DFT results

Calculations on the (100) surface of ZnIrZr₂ (P2₁/m) (t_film = 10.1 Å) with PBEsol yield a surface energy of 1.67 J/m².
With r2SCAN with HSE06 band edges, we obtain for Si_{As} in BaAs₂O₆ (C2/c) (4e (0, 0.53, 0.25)) (remark: further charges may be stable) a zero phonon line (electron capture at charge 0) of 3.53 eV, a relaxation energy (electron capture at charge 0) of 1.76 eV, a mean phonon energy (electron capture at charge 0) of 77 meV, a lower bound on the Huang Rhys factor (electron capture at charge 0) of 22.8, a classical barrier to nonradiative capture (electron capture at charge 0) of 0.44 eV and an emission peak if radiative (electron capture at charge 0) of 1.76 eV.
Calculations on PuBi₆O₁₂ (R3̄) with HSE06 yield a calculated least direct gap of 3.21 eV, a calculated band gap with spin-orbit coupling of 2.63 eV and a calculated least direct gap with spin-orbit coupling of 2.68 eV.
Calculations on Co₃Fe₄ (R3̄m) with r2SCAN yield a volume of 11.4 Å³ per atom.
With HSE06 + SOC, we obtain for electrons as charge carriers in yttrium oxyorthogermanate (C2/c) a Seebeck coefficient at 600 K (doping 1e+18 per cm³) of -484 μV/K, a Seebeck coefficient at 600 K (doping 1e+19 per cm³) of -289 μV/K and a Seebeck coefficient at 600 K (doping 1e+20 per cm³) of -118 μV/K.
With PBEsol, we obtain for InCrF₆ (R3̄) a shear modulus (Hill average) of 29.24 GPa, a Young's modulus (Hill average) of 65.64 GPa, an elastic constant C11 of 57.85 GPa, an elastic constant C12 of -8.53 GPa, an elastic constant C13 of 28.87 GPa and an elastic constant C33 of 88.40 GPa.
Calculations on In3P2Sb (I-4m2) with PET-OMat-S (machine-learned potential) yield a lowest optical phonon at the zone centre (negative if imaginary) of 44.60 cm⁻¹, a mean lattice thermal conductivity at 300 K of 10.85 W/(m K), a lattice thermal conductivity across the c axis at 300 K of 12.25 W/(m K) and a mean lattice thermal conductivity at 300 K with a single isotope of each element of 10.90 W/(m K).
With PBEsol, we obtain for ScLiSSe (P3m1) a lattice constant a of 3.788 Å, a lattice constant c of 6.583 Å, a density of 3.307 g/cm³ and a mean distance to the nearest neighbour of 2.453 Å.